First-principles data

| formula | symmetry | system | method | remark | result |
|---|---|---|---|---|---|
| Cs$_{3}$Rb(SeO$_{3}$)$_{2}$ | #164 | - | r2SCAN+rVV10 | - | electron density-of-states effective mass 4.7 m_0; effective density of states at the conduction band edge at room temperature 2.5e+20 cm^-3; splitting between the lowest and second-lowest conduction bands 0.00 eV; m$_{h}$ 4.7 m_0; density of states effective mass of holes 9.9 m_0; effective density of states in the valence band at room temperature 7.8e+20 cm^-3 |
| Hf$_{2}$Mn | #227 | - | r²SCAN | - | magnetic moment per atom 0.00 Bohr magnetons per atom |
| chalcopyrite CdGeAs$_{2}$ | #122 | under biaxial strain of +1.5% in the (110) plane, other dimensions fixed | PET-OMat-S (machine-learned potential) | - | E$_{strained}$ − E$_{unstrained}$ 4.298 meV per atom; ⟨σ$_{∥}$⟩ (tension positive) 1.677 GPa |
| LiTl$_{2}$CuSe$_{4}$ | #82 | - | r2SCAN+rVV10 | - | one-dimensional rms displacement of Li atoms at 298 K 0.156 Å; one-dimensional rms displacement of Tl atoms at 298 K 0.138 Å; one-dimensional rms displacement of Cu atoms at 298 K 0.146 Å; one-dimensional rms displacement of Se atoms at 298 K 0.126 Å |
| La3Cu2AgIn3 | P-62m | - | r²SCAN | - | absorption cross section per unit volume of a small sphere in water from 400 to 700 nm 17 μm²/μm³; absorption cross section per unit volume of a small sphere in water from 700 to 1350 nm 4.5 μm²/μm³ |
| YPO$_{4}$(110) on a CuInO$_{2}$(01-12) substrate, coincidence cell 2 | - | - | r2SCAN+rVV10 | - | work of separation 0.802 J/m2; shortest interatomic distance across the interface 2.22 Å; dipole-induced potential shift at the interface -0.00939 eV |
| IrZnIn | #47 | - | r²SCAN | - | electronic density of states at the Fermi level N(E$_{F}$) 0.27 per eV per atom |
| C$_{4}$Cl$_{3}$CoO$_{4}$Si | #146 | +1.5% uniaxial strain parallel to [11-20] | HSE06+D3 | - | theoretical E$_{g}$ 5.42 eV |
| TiV$_{3}$Ge$_{2}$C$_{2}$ | #156 | - | r²SCAN | - | stiffness coefficient c$_{11}$ 292 GPa; stiffness coefficient c$_{12}$ 119 GPa; stiffness coefficient c$_{13}$ 139 GPa; stiffness coefficient c$_{33}$ 313 GPa; stiffness coefficient c$_{44}$ 159 GPa; stiffness coefficient c$_{14}$ -1.7 GPa |
| amorphous In$_{0.39}$Zn$_{0.36}$Sn$_{0.25}$O$_{1.445}$ | - | - | r2SCAN+rVV10 | a learned potential made the glass; this method failed its lab check; its conductivities tend to be low | κ$_{AF}$(300 K) 0.800 W m-1 K-1; thermal diffusivity κ/(ρc) at room temperature 0.312 mm²/s |
| Rb$_{2}$AgSnBr$_{5}$ | #36 | - | r2SCAN+rVV10 | - | energy above the convex hull 25 meV per atom; cohesive energy of the solid 3.01 eV per atom; density ρ 4.47 g cm⁻³; E$_{form}$ (SOC) -1.263 eV per atom |
| Mg$_{5}$Zn$_{4}$Ga | #123 | - | r²SCAN | - | Zn 3d PDOS per atom integrated over occupied states 10; Zn 3d-band center vs. E$_{F}$ (occupied states) -7.69 eV; Ga 4s PDOS per atom integrated over occupied states 1.6; Ga 4s-band center vs. E$_{F}$ (occupied states) -6.14 eV; Ga 4p PDOS per atom integrated over occupied states 3.1; Ga 4p-band center vs. E$_{F}$ (occupied states) -3.12 eV |
| Ba$_{3}$In$_{2}$Sn$_{4}$ | #12 | - | r²SCAN | - | Ba 5d partial density of states at the Fermi level per eV per Ba atom 0.11; In 5s partial density of states at the Fermi level per eV per In atom 0.020; In 5p partial density of states at the Fermi level per eV per In atom 0.034; Sn 5s partial density of states at the Fermi level per eV per Sn atom 0.009; Sn 5p partial density of states at the Fermi level per eV per Sn atom 0.15 |
| Mg2FeTeO6 | P1 | - | r2SCAN+U and HSE06 | - | largest longitudinal piezoelectric stress constant 0.47 C m⁻²; largest longitudinal piezoelectric modulus d 3.2 pC/N; largest shear component of the piezoelectric strain tensor 5.4 pC/N; abs(d$_{h}$) 0.6 pC/N; maximum longitudinal piezoelectric voltage coefficient g$_{33}$* 35.1 mV m/N; highest thickness coupling coefficient k_t² 0.9 % |
| AlS | #194 | pressure: 3 GPa | r2SCAN+rVV10 | - | volume 20.3 Å³/atom |
| Rb$_{2}$WOCl$_{5}$ | #107 | - | BLYP | doubtful: it includes the strain energy of another functional's geometry | formation enthalpy -1.74 eV per atom |
| La$_{3}$Pt$_{4}$Ga$_{4}$ | #71 | - | r²SCAN | - | La 5d partial density of states at the Fermi level per eV per La atom 0.70; La 4f partial density of states at the Fermi level per eV per La atom 0.082; Pt 5d partial density of states at the Fermi level per eV per Pt atom 0.15; Ga 4s partial density of states at the Fermi level per eV per Ga atom 0.037; Ga 4p partial density of states at the Fermi level per eV per Ga atom 0.36 |
| Co2AlSi2 | P-3m1 | - | r²SCAN | - | Co 3d partial density of states at the Fermi level per eV per Co atom 0.44; Al 3p partial density of states at the Fermi level per eV per Al atom 0.12; Si 3p partial density of states at the Fermi level per eV per Si atom 0.12 |
| FeHfSbO$_{6}$ | #102 | - | r2SCAN+U | - | bulk-to-shear modulus ratio 2.05; longitudinal sound velocity 6.97 km/s; transverse sound velocity 3.79 km/s; average speed of sound 4.23 km/s; Debye temperature θ$_{D}$ 556 K; glass limit of κ$_{lat}$ 1.6 W m-1 K-1 |
| SrNiLiGa | #160 | - | GGA-PBEsol | - | lowest q = 0 optical phonon frequency ν$_{opt}$ (minus sign if imaginary) 79.75 cm-1 |
| Li$_{2}$PtO$_{3}$ | #12 | (010) slab, d$_{slab}$ = 9.0 Å | r²SCAN | - | work function 5.30 eV |
| CaPd2Ga3 | P6/mmm | - | r²SCAN | - | interband part of Im ε(ω) at a photon energy of 3 eV 6.9; interband part of Im ε(ω) at a photon energy of 5 eV 6.3 |
| YCo$_{3}$O$_{6}$ | #12 | (010) slab, top layer CoO$_{2}$, then YCoO$_{2}$ | r2SCAN+U | - | outward displacement of the outermost O atoms relative to the slab centre -0.04 Å; outward displacement of the outermost Co atoms relative to the slab centre -0.11 Å |
| Nb$_{2}$CoPt$_{5}$ | #38 | - | r²SCAN | - | Nb 4d PDOS per atom integrated over occupied states 4.2; Nb 4d-band center vs. E$_{F}$ (occupied states) -3.59 eV; Co 3d PDOS per atom integrated over occupied states 7.7; Co 3d-band center vs. E$_{F}$ (occupied states) -2.59 eV; Pt 5d PDOS per atom integrated over occupied states 8.9; Pt 5d-band center vs. E$_{F}$ (occupied states) -4.17 eV |
| full-Heusler Fe2TaAl | Fm-3m | - | r²SCAN | - | dimensionless Fröhlich coupling strength for electrons 0.283; polaron binding energy E$_{pol}$ (electron) 12 meV; Fröhlich α (holes) 0.250; hole polaron stabilization energy 10 meV; effective mass of the hole polaron 0.82 m_0; average ħω_LO 41 meV |
| Ca$_{2}$Sb$_{2}$O$_{7}$ | #152 | - | r²SCAN | - | formation enthalpy -2.35 eV per atom |
| BaAgO$_{4}$ | #2 | - | DD-r2SCANH | - | theoretical direct band gap 2.652 eV |
| RuNi2Cu | P-6m2 | -2.25% uniaxial strain along [1-100], other dimensions held | r²SCAN | - | density of states within about 0.2 eV of the Fermi energy 0.978 states/eV per atom; ⟨v$_{F}$⟩ 3.479 10⁵ m/s; ħω_p (directional average) 6.247 eV; ⟨ρλ⟩ (orientational average) 6.384 10⁻¹⁶ Ω m²; E$_{strained}$ − E$_{unstrained}$ 6.711 meV per atom; σ$_{uniaxial}$ (tensile > 0) -8.661 GPa |
| Al$_{3}$BSb$_{3}$As | #38 | - | GGA-PBEsol | - | bulk modulus B 66 GPa |
| MnNiO$_{2}$ | #65 | pressure: 8 GPa | GGA-PBEsol | without LO-TO splitting | top zone-centre optical mode 478 cm-1 |
| BaSiS$_{3}$ | #12 | - | HSE06+BSE | - | exciton binding energy (lowest direct state) 0.608 eV; refractive index at 589 nm including excitonic effects 2.352 |
| SrMnNiGe$_{2}$ | #119 | (100) slab, d$_{slab}$ = 6.2 Å | HSE | - | magnetic moment per atom 0.74 Bohr magnetons per atom |